DFT results

When RbAuC$_{4}$ [P6/mmm] (wavelength: 1064, thickness: 10) is calculated with DFT (PBE), the color coordinate b* is 3, the CIELAB chroma C*$_{ab}$ is 4, the total solar absorptance of a smooth, flat surface is 66 %, the T$_{vis}$ (daylight, 10 nm thick film) is 56 %, the spectral width of the hyperbolic region is 1.09 eV and the reflectance contrast between polarisations at 1064 nm is 74 points.

We ran DFT (PBEsol) on BaPt$_{2}$Al$_{2}$ [P4/nmm] (wavelength: 633, thickness: 10) and found that its color coordinate b* is 14, its CIELAB chroma C*$_{ab}$ is 15, its total solar absorptance of a smooth, flat surface is 35 %, its T$_{vis}$ (daylight, 10 nm thick film) is 36 %, its spectral width of the hyperbolic region is 0.00 eV and its reflectance contrast between polarisations at 633 nm is 10 points.

When NbMo$_{5}$ [P$\bar{3}$m1] (wavelength: 633, thickness: 10) is calculated with r2SCAN meta-GGA, the color coordinate b* is 0.00, the CIELAB chroma C*$_{ab}$ is 1, the total solar absorptance of a smooth, flat surface is 33 %, the T$_{vis}$ (daylight, 10 nm thick film) is 14 %, the spectral width of the hyperbolic region is 0.00 eV and the reflectance contrast between polarisations at 633 nm is 1 points.

We ran DFT (PBEsol) on NaB2P2 [Pmm2] (wavelength: 633, thickness: 10) and found that its color coordinate b* is -8, its CIELAB chroma C*$_{ab}$ is 23, its total solar absorptance of a smooth, flat surface is 54 %, its T$_{vis}$ (daylight, 10 nm thick film) is 87 %, its spectral width of the hyperbolic region is 0.93 eV and its reflectance contrast between polarisations at 633 nm is 56 points.

When BaPtBi$_{3}$ [I4mm] (wavelength: 633, thickness: 10) is calculated with DFT (PBEsol), the color coordinate b* is 0.00, the CIELAB chroma C*$_{ab}$ is 4, the total solar absorptance of a smooth, flat surface is 41 %, the T$_{vis}$ (daylight, 10 nm thick film) is 26 %, the spectral width of the hyperbolic region is 0.00 eV and the reflectance contrast between polarisations at 633 nm is 3 points.

We ran DFT (PBEsol) on Sc$_{5}$Mo$_{4}$Ru$_{6}$ [I4/mmm] (wavelength: 633, thickness: 10) and found that its color coordinate b* is 3, its CIELAB chroma C*$_{ab}$ is 3, its total solar absorptance of a smooth, flat surface is 36 %, its T$_{vis}$ (daylight, 10 nm thick film) is 18 %, its spectral width of the hyperbolic region is 0.00 eV and its reflectance contrast between polarisations at 633 nm is 1 points.